1. AlIn2(010) slab (Fddd, orthorhombic), 7.2 Å film: r²SCAN surface energy per unit area 0.53 J m-2